First-principles data

DFT-r2SCAN gives cubic Ca₂Si a volume of the unit cell (Z = 4) of 366.2 Å³ and a volume per atom of 30.52 Å³.
DFT-r2SCAN predicts that Sr2ThO4 (Pbam) has a volume of the unit cell (Z = 2) of 238.7 Å³.
DFT-r2SCAN predicts that CdF₂ (P6₂22) has a volume of the unit cell of 289.9 Å³ and a number of atoms in the cell of 9.
DFT-r2SCAN gives MoNb₂O₈ (P1) a volume of the unit cell (11 atoms) of 154.9 Å³.
DFT-r2SCAN gives CoVWN4 (Ima2) a volume of the unit cell (56 atoms) of 597.0 Å³ and a volume per atom of 10.66 Å³.
DFT-PBEsol predicts that AlLaH₆ (Fm3̄m) has a volume of the unit cell (32 atoms) of 507.2 Å³ and a volume per atom of 15.85 Å³.
DFT-r2SCAN gives zinc-blende CdS a volume of the unit cell (8 atoms) of 203.6 Å³.
DFT-PBE predicts that PbCdTi₂ (Imma) has a volume of the unit cell of 635.2 Å³, a number of atoms in the cell of 32 and a volume per atom of 19.85 Å³.
DFT-PBE predicts that ordered Na₀.₈Li₀.₂I₀.₂Br₀.₈ (Cmc2₁) has a volume of the unit cell of 1155 Å³ and a number of atoms in the cell of 40.
DFT-r2SCAN gives Sn₄AgCo (P4/mmm) a volume of the unit cell of 134.5 Å³ and a number of formula units Z of 1.
DFT (LDA) predicts that B19 MoIr (Pmma) has a volume of the unit cell of 57.29 Å³ and a number of formula units Z of 2.
DFT-r2SCAN gives ZnPt₅Mg₆ (P2/m) a volume of the unit cell (Z = 1) of 188.8 Å³.
DFT-PBEsol gives ZrAg₃F₇ (Cm) a volume of the unit cell of 320.9 Å³, a number of atoms in the cell of 22 and a volume per atom of 14.59 Å³.
DFT-r2SCAN gives spinel Ga₂MgO₄ (Fd3̄m) a volume of the unit cell (56 atoms) of 580.2 Å³.
DFT-r2SCAN gives GaAlCaBa₂P₄ (Cm) a volume of the unit cell (18 atoms) of 451.8 Å³ and a volume per atom of 25.10 Å³.
DFT-r2SCAN gives Rh₂SrGe₂ (I4/mmm) a volume of the unit cell of 191.1 Å³ and a number of formula units Z of 2.